formula, space group, method, remark, result
Co4Hf8Sb3Sn, Cm, r2SCAN, -, mass density 11.55 g/cm^3; mean nearest-neighbour (NN) spacing 2.591 Å; unit-cell edge length a 11.26 Å; b-axis length 7.464 Å; c 8.085 Å; lattice angle β of the conventional cell 114.7 degrees
"an amorphous solid of 64.0% SiO2, 36.0% Li2O by moles", -, r²SCAN+rVV10, a learned potential made the glass, ρ 2.33 g/cm^3
"Al-Si-O-N glass (cation ratio Al:Si = 76:24, N/(N+O) = 0.2)", -, r²SCAN+rVV10, a learned potential made the glass, ρ 3.022 g/cm^3; Young's modulus 158.960 GPa; mean coordination of the cations 4.376; average bond length 1.797 Å; E_form -2.746 eV atom⁻¹
Mn3NbTa2, P-3m1, r2SCAN, -, mass density 12.12 g/cm^3; E_compound − E_competing phases 18 meV/atom; atomization energy per atom 5.42 eV atom⁻¹; density of states at the Fermi level 0.24 per eV per atom